Computed values

Cs4AuI3 [Cmmm] | r2SCAN+SOC | spin-splitting energy ΔE (VB) 0.00 meV | valence-band spin-splitting coefficient α 0.00 eV Å | energy separation of the spin-split conduction bands 0.00 meV | linear spin-splitting coefficient of the conduction band 0.00 eV Å